Calculated properties

Within GFN1-xTB (tight binding), tetragonal Pb6ZnTe7 [I4/mmm, #139] is found to have a unit cell volume (28 atoms) of 829.8 Å³.
Within PBEsol, CuAu-type InGaP2 is found to have a unit cell volume of 90.58 Å³ and a number of formula units Z of 1.
Within r²SCAN, cubic ScAgCuMg [F-43m, #216] is found to have a unit cell volume of 280.0 Å³ and a number of atoms in the cell of 16.
Within WC, zincblende InN is found to have a unit cell volume of 127.1 Å³ and a number of atoms in the cell of 8.
Within r2SCAN+rVV10, K3Po2 [C2/c] is found to have a unit cell volume of 796.8 Å³ and a number of formula units Z of 4.
Within r²SCAN, orthorhombic Cr5Cu [Cmmm, #65] is found to have a unit cell volume (12 atoms) of 136.6 Å³ and a volume per atom of 11.39 Å³.
BaB2O4 [I422] was studied in r²SCAN, where its unit cell volume (Z = 2) equals 226.7 Å³.
Within r²SCAN, tetragonal Ba2HfO4 [I4/mmm, #139] (remark: doubtful: two programs disagree under PBEsol) is found to have a unit cell volume of 232.4 Å³ and a number of formula units Z of 2.